{"compound": "CuSrF6", "space_group": "R-3m, rhombohedral", "method": "DFT-r2SCAN", "bulk modulus B [GPa]": 67}